Calculated properties

SnGeTe2 (Pm) | r2SCAN+rVV10 | bulk modulus 35 GPa
rhombohedral La$_{6}$RhIr$_{2}$Pd (#146) | r²SCAN | bulk modulus 47 GPa
orthorhombic Sc$_{5}$Hf$_{5}$Ge$_{6}$ (#38) | r2SCAN+rVV10 | bulk modulus 118 GPa
GdAu2Mg (Fm-3m) | GGA-PBEsol | bulk modulus 91 GPa